Calculated properties

When TlVO2F2 (P2_1/m) is calculated with DFT-r2SCAN, the average electron effective mass is 2.30 m_e.